DFT results

formula	symmetry	case	method	average κ_lat (r2SCAN+U, 300 K) [W m⁻¹ K⁻¹]	smallest principal value of the lattice thermal conductivity tensor at room temperature from the Boltzmann transport equation with r²SCAN+U [W m⁻¹ K⁻¹]	ratio of maximum to minimum directional lattice thermal conductivity at room temperature from the Boltzmann transport equation with r2SCAN+U	average frequency-normalised phonon broadening at room temperature from r2SCAN+U Boltzmann transport calculations [%]	relative contribution of phonon coherences to the lattice thermal conductivity at room temperature (BTE, r2SCAN+U) [%]
CuBe2CoO4	P-3m1	temperature: 300	Boltzmann equation in r2SCAN+U	125.5	63.99	2.44	0.45	0.14